{"formula": "AuRhO2", "sg": "P63/mmc", "case": "neutral O interstitial, 32-atom cell, from the pure elements", "xc": "r²SCAN+D3(BJ)", "E_f [eV]": 1.28}
{"formula": "rhombohedral ordered In₀.₃₇₅Al₀.₆₂₅P₀.₁₂₅As₀.₈₇₅", "sg": "R3m, No. 160", "case": "Al_In⁰ center (site 1 of 3), 48-atom cell, from the pure elements", "xc": "HSE06", "remark": "doubtful: it includes the strain energy of another functional's geometry", "E_f [eV]": -0.74}
{"formula": "monoclinic Ga₅Rh₆Sc", "sg": "C2/m, No. 12", "case": "Sc_Rh⁰ center (next to 7 Ga, 6 Rh and 1 Sc), 36-atom cell, from the pure elements", "xc": "r2SCAN", "E_f [eV]": 1.10}
{"formula": "Ba2SrZn", "sg": "P4/mmm", "case": "neutral Zn interstitial, 32-atom cell, from the pure elements", "xc": "HSE06", "remark": "doubtful: it includes the strain energy of another functional's geometry", "E_f [eV]": 0.01}